Computed values

[HSE06+SOC] triclinic NbS₃, electron transport: highest power factor normalised by the relaxation time at 300 K = 8.6 ×10¹⁰ W/(m K² s), highest power factor normalised by the relaxation time at 600 K = 24 ×10¹⁰ W/(m K² s), highest power factor normalised by the relaxation time at 900 K = 43 ×10¹⁰ W/(m K² s)
[r2SCAN+SOC] Mg₂Sn₂As₃P [C2], p-type transport: highest power factor normalised by the relaxation time at 300 K with a Seebeck coefficient of magnitude no less than 100 microvolts per K = 8.5 ×10¹⁰ W/(m K² s)
[HSE06+SOC] ZnGa₃ON₃ [P1], electron transport: highest power factor normalised by the relaxation time at 300 K = 1.9 ×10¹⁰ W/(m K² s), highest power factor normalised by the relaxation time at 600 K = 5.2 ×10¹⁰ W/(m K² s), highest power factor normalised by the relaxation time at 900 K = 9.3 ×10¹⁰ W/(m K² s)
[r2SCAN+SOC] La₂ScInO₆ [P2₁/c], electron transport: highest power factor normalised by the relaxation time at 300 K = 9.1 ×10¹⁰ W/(m K² s), highest power factor normalised by the relaxation time at 600 K = 13 ×10¹⁰ W/(m K² s), highest power factor normalised by the relaxation time at 900 K = 13 ×10¹⁰ W/(m K² s)